Calculated properties

Crystal; Space group; Method; Result
CaAs2O6; P4_2/mnm, No. 136; r²SCAN; "unit cell volume 190.4 Å³; number of formula units Z 2; volume per atom 10.58 Å³"
cubic KClO4; -; r²SCAN; cell volume (Z = 4) 414.7 Å³
C14H14N4Se4; P-1, No. 2; rVV10; "unit cell volume 418.5 Å³; number of atoms in the cell 36"
Pt5Zn; P4/mmm, No. 123; PET-OMat-S (machine-learned potential); "unit cell volume 91.62 Å³; number of formula units Z 1"